Task: estimate the r²SCAN result for MnSc3 (space group #63).
Answer: average local spin moment of manganese inside atom-centered spheres 3.84 Bohr magnetons

Task: estimate the r²SCAN result for CrNiCs2S4 (space group #70).
Answer: average local spin moment of nickel inside atom-centered spheres 0.31 Bohr magnetons and average local spin moment of chromium inside atom-centered spheres 0.40 Bohr magnetons